Calculated properties

compound; space group; system; method; remark; result
monoclinic Zn2STe; C2, monoclinic; -; r²SCAN; -; "mean electronic relative permittivity 6.732; long-wavelength refractive index (mean over directions) 2.595"
amorphous Si85Y9Al6 oxynitride with 37% N; -; -; r2SCAN+rVV10; a learned potential made the glass; "electronic dielectric constant 3.08; static dielectric constant 6.92"
tetragonal Fe2CoZn; P4mm, tetragonal; -; GGA-PBEsol; -; volume 11.4 Å³/atom
Zr4ZnGa; P4/mcc; -; r²SCAN; -; "electrons per atom (filled shells, Zr 4d) 3.1; band centre from the Fermi level (filled shells, Zr 4d) -1.11 eV; electrons per atom (filled shells, Zn 3d) 9.9; band centre from the Fermi level (filled shells, Zn 3d) -7.11 eV; electrons per atom (filled shells, Ga 4s) 1.1; band centre from the Fermi level (filled shells, Ga 4s) -6.48 eV"
cubic Cu3WTe4; P-43m, cubic; -; r2SCAN+rVV10; -; "interband ε2 (3 eV) 9.0; interband ε2 (5 eV) 9.9"
monoclinic C6H4N3NaO3S; P2_1/c, monoclinic; -; r2SCAN+rVV10; -; "electrons per atom (filled shells, C 2p) 2.8; band centre from the valence band top (filled shells, C 2p) -4.61 eV; electrons per atom (filled shells, O 2p) 4.9; band centre from the valence band top (filled shells, O 2p) -3.29 eV; electrons per atom (filled shells, N 2p) 2.9; band centre from the valence band top (filled shells, N 2p) -5.30 eV"
KCePdSe3; P21/m; -; r2SCAN+rVV10; -; "mean Bader basin volume (K) 21.1 Å³; mean Bader basin volume (Ce) 19.5 Å³; mean Bader basin volume (Pd) 19.6 Å³; mean Bader basin volume (Se) 34.5 Å³"
tetragonal SrMgHfPt2; I-4m2, tetragonal; -; LDA; doubtful: it includes the strain energy of another functional's geometry; formation energy -0.80 eV/atom
AgAu2O4; I41/a; -; r²SCAN; -; "rms displacement along one axis at 0 K (Ag) 0.039 Å; rms displacement along one axis at 0 K (Au) 0.028 Å; rms displacement along one axis at 0 K (O) 0.054 Å"
hexagonal Y5Sb3; P6_3/mcm, hexagonal; -; r2SCAN+rVV10; -; "log moment slope with log volume 1.75; hydrostatic bulk modulus 71.4 GPa"
tetragonal Bi2PdO4; I4cm, tetragonal; -; r²SCAN; -; "absorption of a small sphere in water (400 to 700 nm) 5.7 μm²/μm³; absorption of a small sphere in water (700 to 1350 nm) 2.5 μm²/μm³"
Mg3CdO4; Cmmm; at 600 K; r²SCAN; -; "lattice thermal conductivity within one 100 nm grain (a) 3.2 W/(m K); lattice thermal conductivity within one 100 nm grain (b) 3.0 W/(m K); lattice thermal conductivity within one 100 nm grain (c) 4.4 W/(m K)"
tetragonal CeYZn2As2O2; P4mm, tetragonal; -; r²SCAN; -; magnetisation 0.082 T
Mg6GaAl; P4/mmm; -; LDA; -; "density of states within about 0.2 eV of the Fermi level 0.382 states/eV per atom; shear modulus (Hill average) 26.22 GPa; Young's modulus (Hill average) 67.09 GPa; elastic constant C11 80.06 GPa; elastic constant C12 37.20 GPa; elastic constant C13 35.33 GPa"
Li3MnO4; Pmn21; at 300 K; r2SCAN+U; -; "frequency below which heat is carried in 100 nm grains (50%) 108 cm-1; frequency below which heat is carried in 100 nm grains (90%) 282 cm-1"
monoclinic Ca2Sb2O2Se3; C2/m, monoclinic; -; r²SCAN; -; "energy above hull 4 meV/atom; cohesive energy 4.14 eV/atom; density 4.96 g/cm³; formation energy with spin-orbit coupling -1.635 eV/atom"